Computed values

According to Eliashberg theory (on r2SCAN's linear response, with PBEsol's spin-orbit correction), Ba₂Ag₃InSn₄ [P-4m2, tetragonal] has a r2SCAN electronic specific heat coefficient γ, including any spin-orbit correction of 17.00 mJ/(mol K²), an anisotropic Eliashberg Tc with the r2SCAN functional (incl. SOC correction, if any) of 1.8 K, an electron-phonon coupling constant of 0.69, an isotropic Migdal–Eliashberg critical temperature of 1.6 K, a clean-limit λ_L (r2SCAN, SOC-corrected where applicable) of 63 nm and a clean-limit coherence length of 325 nm.
At the r2SCAN with the coupling to phonons level, CaNi5Si2 [I4/mmm] (spin-orbit: if heavy) shows a r2SCAN electronic specific heat coefficient γ, including any spin-orbit correction of 6.57 mJ/(mol K²).
At the r2SCAN with the coupling to phonons level, CaLa₂Ru₆P₆ [Immm, orthorhombic] shows a r2SCAN electronic specific heat coefficient γ, including any spin-orbit correction of 23.36 mJ/(mol K²).
At the Eliashberg theory (on r2SCAN's linear response, with PBEsol's spin-orbit correction) level, ScPtAl [P-62m, hexagonal] shows a r2SCAN electronic specific heat coefficient γ, including any spin-orbit correction of 7.10 mJ/(mol K²), an anisotropic Eliashberg Tc with the r2SCAN functional (incl. SOC correction, if any) of 1.8 K, an electron-phonon coupling constant of 0.57, an isotropic Migdal–Eliashberg critical temperature of 1.5 K, a superconducting gap variation across the Fermi surface (r2SCAN, SOC-corrected where applicable) of 90 % and a London magnetic penetration depth of the defect-free crystal of 64 nm.
According to Eliashberg theory (on r2SCAN's linear response, with PBEsol's spin-orbit correction), Nb3W2Mo4 [P-3m1] has a r2SCAN electronic specific heat coefficient γ, including any spin-orbit correction of 11.75 mJ/(mol K²), an anisotropic Eliashberg Tc with the r2SCAN functional (incl. SOC correction, if any) of 0.0 K, an electron-phonon coupling constant of 0.24, an isotropic Migdal–Eliashberg critical temperature of 0.0 K, an electron–phonon coupling constant times mean square phonon energy (r2SCAN, including any spin–orbit correction) of 134 meV² and an α²F-weighted log-average phonon energy from r2SCAN, including any correction for SOC of 21.4 meV.
At the Eliashberg theory (on r2SCAN's linear response, with PBEsol's spin-orbit correction) level, NiSn2 [Fm-3m] shows a r2SCAN electronic specific heat coefficient γ, including any spin-orbit correction of 3.29 mJ/(mol K²), an anisotropic Eliashberg Tc with the r2SCAN functional (incl. SOC correction, if any) of 0.0 K, an electron-phonon coupling constant of 0.26, an isotropic Migdal–Eliashberg critical temperature of 0.0 K, an electron–phonon coupling constant times mean square phonon energy (r2SCAN, including any spin–orbit correction) of 63 meV² and an α²F-weighted log-average phonon energy from r2SCAN, including any correction for SOC of 13.3 meV.
According to r2SCAN with the coupling to phonons, NbRhSi [Pnma, orthorhombic] has a r2SCAN electronic specific heat coefficient γ, including any spin-orbit correction of 1.52 mJ/(mol K²).
At the r2SCAN with the coupling to phonons level, Sr2CuGeSi2 [Pmm2] (spin-orbit: if heavy) shows a r2SCAN electronic specific heat coefficient γ, including any spin-orbit correction of 6.16 mJ/(mol K²).
At the r2SCAN with the coupling to phonons level, AlTi₃Nb₂N₃ [P4/mmm, tetragonal] (spin-orbit: if heavy) shows a r2SCAN electronic specific heat coefficient γ, including any spin-orbit correction of 15.56 mJ/(mol K²).
According to Eliashberg theory (on r2SCAN's linear response, with PBEsol's spin-orbit correction), La₃BiO [Pm-3m, cubic] has a r2SCAN electronic specific heat coefficient γ, including any spin-orbit correction of 26.86 mJ/(mol K²), an anisotropic Eliashberg Tc with the r2SCAN functional (incl. SOC correction, if any) of 8.7 K, an electron-phonon mass enhancement parameter λ at the r2SCAN level, after any spin-orbit coupling correction of 1.25, a r2SCAN superconducting transition temperature from isotropic Eliashberg theory including any spin-orbit correction of 8.5 K, a superconducting gap variation across the Fermi surface (r2SCAN, SOC-corrected where applicable) of 21 % and a clean-limit λ_L (r2SCAN, SOC-corrected where applicable) of 59 nm.
At the r2SCAN with the coupling to phonons level, Ti₆GeC₄As [P-6m2, hexagonal] shows a r2SCAN electronic specific heat coefficient γ, including any spin-orbit correction of 12.32 mJ/(mol K²).
According to r2SCAN with the coupling to phonons, Ti₃NbN₄ [P-3m1, trigonal] has a r2SCAN electronic specific heat coefficient γ, including any spin-orbit correction of 8.55 mJ/(mol K²).